First-principles data

crystal  space group  theory  result
Cu7B6S6  #148  hybrid DFT (HSE06)  computed least direct gap 1.59 eV; density 4.19 g/cm³
ordered Ba0.5Ca0.5B4O7  #6  DFT (PBEsol)  computed least direct gap 6.68 eV
scandium chromium telluride ScCrTe6  #148  hybrid DFT (HSE06)  computed least direct gap 0.96 eV